When akimotoite (magnesium metasilicate) [R-3, rhombohedral] is calculated with GGA-PBEsol, the unit cell volume (hexagonal axes, Z = 6) is 267.3 Å³.
When IrZrTe4 [P2/m] is calculated with rVV10, the unit cell volume is 173.4 Å³ and the number of formula units Z is 1.
We ran rVV10 on Pb3CdSSe3 [Imm2, orthorhombic] and found that its unit cell volume (16 atoms) is 450.4 Å³ and its volume per atom is 28.15 Å³.
When KBa5BiZn3Ge5O19(O2) [P2_1, monoclinic] is calculated with r²SCAN, the unit cell volume (72 atoms) is 1197 Å³.